Computed values

When tetragonal Hf2MnAu [No. 123] is calculated with r2SCAN, the density of states within about 0.2 eV of the Fermi level is 0.690 states/eV per atom and the mean Fermi velocity is 3.704 10⁵ m/s.

When orthorhombic BaCuPb2 [No. 63] is calculated with vdW-DF-cx, the density of states within about 0.2 eV of the Fermi level is 0.475 states/eV per atom.

We ran r2SCAN on tetragonal Ti2Co3Al [No. 123] (-0.75% isotropic strain within the (001) plane) and found that its density of states within about 0.2 eV of the Fermi level is 0.380 states/eV per atom, its spin polarisation near the Fermi level is 76.61 % and its largest spin moment on one atom is 1.264 μB.

When tetragonal IrCu8 [No. 139] is calculated with HSE06, the density of states within about 0.2 eV of the Fermi level is 0.284 states/eV per atom.

We ran PBEsol on rhombohedral La2RuSe [No. 166] and found that its density of states within about 0.2 eV of the Fermi level is 0.470 states/eV per atom, its shear modulus (Hill average) is 26.57 GPa, its Young's modulus (Hill average) is 70.96 GPa, its elastic constant C11 is 108.6 GPa, its elastic constant C12 is 47.95 GPa and its elastic constant C13 is 56.91 GPa.